DFT results

Mo₁₂NiSi₃ (space group Pmmm, no. 47) by DFT-r2SCAN => average QTAIM charge of Mo 0.21 e, average QTAIM charge of Ni -0.57 e, average QTAIM charge of Si -0.64 e
Mg₄Pd₅Bi (space group P4/mmm, no. 123) by DFT-r2SCAN => average QTAIM charge of Mg 1.58 e, average QTAIM charge of Pd -1.32 e, average QTAIM charge of Bi 0.28 e
SrFeB (space group P4/nmm) by r²SCAN+rVV10 => average QTAIM charge of Fe 0.06 e, average QTAIM charge of B -0.91 e
Th₅Sc₃ (space group P4/mmm, no. 123) by DFT-r2SCAN => average QTAIM charge of Th -0.55 e, average QTAIM charge of Sc 0.91 e
Ca₃Pt₂P₃ (space group Cmcm, no. 63) by DFT-r2SCAN => average QTAIM charge of Ca 1.44 e, average QTAIM charge of Pt -0.99 e, average QTAIM charge of P -0.77 e
C14H13N3 (space group P-1) by r²SCAN+rVV10 => average QTAIM charge of C 0.20 e, average QTAIM charge of H 0.08 e, average QTAIM charge of N -1.31 e
Ba2Sr6Cu3Co5O24 (space group P2) by r²SCAN+U => average QTAIM charge of Ba 1.58 e, average QTAIM charge of Sr 1.64 e, average QTAIM charge of Cu 1.41 e, average QTAIM charge of Co 1.75 e, average QTAIM charge of O -1.08 e
LiGa(NH2)4 (space group P21/c) by r²SCAN+rVV10 => average QTAIM charge of Li 0.89 e, average QTAIM charge of Ga 1.70 e, average QTAIM charge of N -1.35 e, average QTAIM charge of H 0.35 e